Sr2AuIn (Amm2) by GGA-PBEsol => cell volume (8 atoms) 251.4 Å³, volume per atom 31.43 Å³
TaNiGa (P63/mmc) by r²SCAN => cell volume 84.48 Å³, number of formula units Z 2
Sn7C3 (Imm2) by GGA-PBEsol => cell volume (Z = 2) 443.0 Å³, volume per atom 22.15 Å³
Mg5ZnO6 (P-3m1) by r²SCAN => cell volume (12 atoms) 112.3 Å³
C13H11BrN2O (P-1) by r2SCAN+rVV10 => cell volume 553.8 Å³, number of formula units Z 2
Ca2YRuO6 (Pc) by r²SCAN => cell volume (Z = 2) 252.4 Å³, volume per atom 12.62 Å³
BaSr2Zr3O9 (P4/mmm) by MACE-MPA-0+D3(BJ) (machine-learned potential) => cell volume (15 atoms) 221.3 Å³
gamma-TiAl (P4/mmm) by LDA => cell volume (2 atoms) 30.76 Å³, volume per atom 15.38 Å³